I₆InNa₃Tl₂ (C2/m, No. 12)
functional: r2SCAN+rVV10
unit cell volume: 892.8 Å³
number of atoms in the cell: 24

Lu₂MgO₆Si (I4/m, No. 87)
functional: DFT (PBEsol)
unit cell volume (20 atoms): 198.4 Å³

BaPb2Bi2 (R-3m)
functional: r2SCAN+rVV10
unit cell volume (hexagonal axes, Z = 3): 566.9 Å³

LaIr2Zn2 (I4/mmm)
functional: DFT (PBEsol)
unit cell volume (10 atoms): 185.5 Å³
volume per atom: 18.55 Å³